Calculated properties

r2SCAN run on boron oxide-I, temperature: 300 finished: c-axis κ_lat at 300 K from first-principles Boltzmann transport (r²SCAN) = 4.92 W/(m·K) [observed: B2O3 (amorphous): thermal conductivity 0.58 W/(m K) (300 K)]
r2SCAN run on BaAgScTe3 [Cmcm], temperature: 300 finished: c-axis κ_lat at 300 K from first-principles Boltzmann transport (r²SCAN) = 0.86 W/(m·K)